LiMnBr3 (R-3) was studied in r2SCAN+U, where its conventional cell volume (hexagonal axes) equals 747.3 Å³ and its number of formula units Z equals 6. Within r2SCAN meta-GGA, LaCuAl3 (I4mm) is found to have a unit-cell volume of 196.0 Å³ and a number of formula units Z of 2. Within r2SCAN+U, TiNb2O4 (P-1) is found to have a volume of the conventional unit cell of 254.9 Å³ and a number of atoms in the cell of 21. Within vdW-DF-cx, La2AuAg3 (Pmm2) is found to have a cell volume of 138.9 Å³ and a number of atoms in the cell of 6.